| crystal | space group | case | theory | result |
|---|---|---|---|---|
| Hg2OCl | P-1 | N substituting for O, 1 in 8 | GGA-PBEsol | total spin magnetic moment of the cell 1 μ_B |
| Au2Al3 | P-3m1 | - | GGA-PBEsol | lowest q = 0 optical phonon frequency ν$_{opt}$ (minus sign if imaginary) 40.49 cm^-1 |
| MgZnCo4S8 | F-43m | - | r²SCAN | NLO coefficient d$_{powder}$ 13.9 pm/V; d$_{max}$ for E(2ω) ∥ E(ω) 18.9 pm/V; refractive index n 3.368; Miller's delta 0.013 pm/V |
| C$_3$I$_3$As$_3$ | R$\bar{3}$c | at 3 GPa | DD-r2SCANH | calculated bandgap 1.79 eV |